Cu$_2$BeSiSe$_4$ (space group #121) | r2SCAN | ΔE$_{hull}$: 37 meV per atom | cohesive energy: 3.77 eV/atom | density ρ: 5.06 g/cc
BaNbO$_3$(100) on top of hexagonal CdS(10$\bar{1}$0) | r²SCAN+rVV10 (remark: this method failed a lab check: work of separation) | ideal work of separation (W$_{sep}$): 0.932 J/m²
YPd14Sb (space group P4/mmm) | r2SCAN | product of resistivity and electron mean free path along the least favourable axis: 15.7 ×10⁻¹⁶ Ω m²
Cd$_2$OSe (space group #122), holes | HSE06+SOC | thermoelectric power (TEP) at 900 K with doping of 1e+18 per cubic centimetre: -46 uV/K | thermoelectric power (TEP) at 900 K with doping of 1e+19 per cubic centimetre: 536 uV/K | thermoelectric power (TEP) at 900 K with doping of 1e+20 per cubic centimetre: 363 uV/K | thermoelectric power (TEP) at 900 K with doping of 1e+21 per cubic centimetre: 182 uV/K
ordered ZnSe$_{0.5}$Te$_{0.5}$ (space group #8) | LDA | hole effective mass (harmonic mean over directions): 0.175 m_e
Ti$_2$NbSn (space group #131) | r2SCAN | ΔE$_f$: -0.28 eV/atom
CsAgCu$_2$Cl$_4$ (space group #23) | HSE06 | calculated energy band gap: 3.54 eV
Ti$_{12}$Sn$_3$Sb (space group #47) | r2SCAN | d$_{NN}$(Ti–Ti): 2.61 Å | Ti–Sb nearest-neighbor distance: 2.94 Å | Ti–Sn nearest-neighbor distance: 2.94 Å
Ni$_3$Mn$_2$W(PO$_4$)$_6$ (space group #1) | r²SCAN+U | depth of the opposite-spin VBM below the overall VBM: 0.24 eV | width of the fully spin-polarized energy window above the CBM: 2.17 eV
(11$\bar{2}$0) SrAuBi surface (space group #187), thickness t = 7.2 Å | r2SCAN | surface energy per unit area: 0.60 J/m²
W$_2$IrCo (space group #139) | PBEsol | Debye temperature from elastic wave velocities: 410.9 K
BaGe4O9 (space group P321) | r2SCAN | Ge–O nearest-neighbor distance: 1.74 Å | Ba–O nearest-neighbor distance: 2.73 Å
BiSiTe$_3$ (space group #162) | r²SCAN+rVV10 | occupation n_5p per Te atom: 4.3 | occupied Te 5p band center relative to the valence band maximum: -2.53 eV
CrSnF$_4$ (space group #15) | r²SCAN+U | rigidity modulus: 16.7 GPa | modulus of elasticity in tension: 42.7 GPa | negative ratio of transverse to axial strain: 0.28 | density ρ: 4.72 g/cc | bulk modulus of elasticity: 29.9 GPa | universal elastic anisotropy index: 2.7
SiCl2 (space group Pnma) | r²SCAN+rVV10 | ΔE$_f$: -1.18 eV/atom
RbAlBr6 (space group P1) | r2SCAN (remark: without LO-TO splitting) | top zone-centre optical mode: 409 cm⁻¹
Tl$_3$HfSb$_3$Se$_8$ (space group #166) | r²SCAN+rVV10 | calculated energy band gap: 0.50 eV
Zr$_2$Ag$_3$In$_3$ (space group #47) | r2SCAN | perceptual lightness L*: 72 | CIE a*: 0.00 | CIE 1976 b* coordinate: 0.00 | C*: 1
AgZrF5 (space group Immm), electrons | HSE06+SOC | max. power factor/τ (Seebeck magnitude ≥ 100 μV/K, T = 300 K): 3.4 ×10¹⁰ W/(m K² s)
Gd2TiO5 (space group Pnma) | r²SCAN+U with the gap of HSE06, with independent particles | optical constant k of the film at 248 nm: 0.00 | index of refraction of the film at 248 nm: 2.43
KEuMnO$_3$ (space group #63) | r²SCAN+U | electron density-of-states effective mass: 12 m_e | N$_C$ (300 K): 1.1e+21 cm⁻³ | energy separation to the next conduction band of the same spin: 0.00 eV | effective mass of holes: 7.1 m_e | effective hole mass for density of states calculations: 8.8 m_e | N$_v$ at 300 K: 6.6e+20 cm⁻³
V$_3$PtB$_4$ (space group #47) | r2SCAN (remark: metallic, and in good metals electrons carry most of the heat) | Pugh's ductility index (B/G): 1.67 | longitudinal sound velocity: 7.55 km/s | v$_t$: 4.36 km/s | average acoustic velocity: 4.84 km/s | θ$_D$: 682 K | minimum lattice contribution to the thermal conductivity: 2.0 W/mK
β-CuSCN (space group R3m) | HSE06 | ΔE$_f$: 0.13 eV/atom
U3Si2C2 (space group I4/mmm) | r2SCAN | density ρ: 11.1 g/cc
Sr$_2$Pd$_3$AuGa$_4$ (space group #115), Li-for-Ga substitution (site 1 of 3), site fraction 1/16 | HSE06 | N(E) within ~0.4 eV of E$_F$: 0.409 states/eV per atom
Bi$_2$MnTe$_4$ (space group #166) | PBE+U | ΔE$_f$: -0.31 eV/atom
Cr3B4 (space group Immm) | r2SCAN | plasma energy: 2.82 eV | Fermi-surface rms average of v$_F$: 2.38 ×10⁵ m/s | product of resistivity and mean free path: 15.8 ×10⁻¹⁶ Ω m² | lowest plasma frequency ω$_p$: 2.34 eV | maximum Drude plasma frequency: 3.53 eV | electrical resistivity times electron mean free path (ρ·λ) for transport along the best axis: 9.93 ×10⁻¹⁶ Ω m²
ordered Ca$_2$Ga$_{0.5}$Al$_{0.5}$ (space group #216) | r2SCAN | on-site magnetic moment m_Ga: 0.19 μ_B
Mg$_3$Pd$_2$Cu (space group #123) | r2SCAN | plasma energy: 7.28 eV | Fermi-surface rms average of v$_F$: 9.34 ×10⁵ m/s | product of resistivity and mean free path: 9.14 ×10⁻¹⁶ Ω m² | lowest plasma frequency ω$_p$: 7.13 eV | maximum Drude plasma frequency: 7.57 eV | electrical resistivity times electron mean free path (ρ·λ) for transport along the best axis: 8.97 ×10⁻¹⁶ Ω m²
Ba$_2$GeP$_2$ (space group #14) | HSE06 | κ$_L$ along the highest-κ$_L$ direction (BTE, HSE06, 300 K): 1.94 W/mK
Li$_3$Ni$_2$Co$_2$O$_8$ (space group #2) | r²SCAN+U shifted to the HSE06 gap | calculated optical absorption onset relative to E$_g$: 0.43 eV | direct optical absorption onset E$_{onset}$ at 10 μm⁻¹: 1.81 eV | α$_{dir}$(589 nm): 16 per μm | ideal solar cell efficiency for a 0.5 μm thick absorber with direct absorption only: 0.3 %
Ag$_6$Au$_2$Al (space group #71) | EAM (force field) | shear sound speed (polycrystalline): 1.673 km/s | Debye temperature from elastic wave velocities: 219.2 K